Simulation summary

Within r²SCAN+rVV10, the (1 1 0) monoclinic SnZnSbP surface [Cc] (terminated by a half-occupied layer of Sb, with Zn beneath) is found to have a surface energy averaged over both terminations of 0.76 J m⁻², an empty surface state depth below EC of 0.44 eV and a directionally averaged mean tensile surface stress f of 1.8 N/m.
the (10-10) trigonal PtBaTeO₆ surface [P312] (BaO₂-terminated, with Pt beneath and, on the other side, Te-terminated, with 2 O beneath) was studied in r2SCAN meta-GGA, where its surface energy averaged over both terminations equals 1.44 J m⁻² and its directionally averaged mean tensile surface stress f equals 0.4 N/m.
Within r²SCAN+rVV10, the (1 3 2) orthorhombic Hg₂MgSe₃ surface [Imm2] (Hg2MgSe3-terminated, with Hg2MgSe3 beneath) is found to have a surface energy averaged over both terminations of 0.40 J m⁻² and a directionally averaged mean tensile surface stress f of 0.3 N/m.
Within r2SCAN meta-GGA, the (101) surface of HfRh4Zn3 [P4/mmm] (ending in half a plane of Rh over HfZn and, on the other side, ending in half a plane of Rh over 2 Zn) is found to have a surface energy averaged over both terminations of 2.39 J m⁻² and a directionally averaged mean tensile surface stress f of 1.8 N/m.
The (0001) surface of Hf2PtAl3 [R-3m] (ending in 3 Al over Hf and, on the other side, ending in Hf over Pt) was studied in r2SCAN meta-GGA, where its surface energy averaged over both terminations equals 2.06 J m⁻² and its directionally averaged mean tensile surface stress f equals 2.2 N/m.
Within r2SCAN meta-GGA, the (0 0 1) monoclinic Au₃LaGe surface [Cm] (terminated by a half-occupied layer of Au, with La beneath and, on the other side, terminated by a half-occupied layer of Au, with 2 Au beneath) is found to have a surface energy averaged over both terminations of 1.04 J m⁻² and a directionally averaged mean tensile surface stress f of -0.2 N/m.
The (0001) surface of Ti2FeRhSb2 [R3m] (ending in Ti over Rh and, on the other side, ending in Sb over Fe) was studied in r2SCAN meta-GGA, where its surface energy averaged over both terminations equals 1.57 J m⁻² and its directionally averaged mean tensile surface stress f equals 0.1 N/m.
the (0001) trigonal Al₄La₃Ge₆ surface [P-3m1] (Al-terminated, with Ge and La beneath) was studied in r2SCAN meta-GGA, where its surface energy averaged over both terminations equals 0.82 J m⁻² and its directionally averaged mean tensile surface stress f equals 1.5 N/m.
Within r2SCAN meta-GGA, the (1 0 0) tetragonal InTiZr₂N surface [P4/mmm] (ZrIn-terminated, with ZrTiN beneath and, on the other side, ZrTiN-terminated, with ZrIn beneath) is found to have a surface energy averaged over both terminations of 1.66 J m⁻² and a directionally averaged mean tensile surface stress f of 2.6 N/m.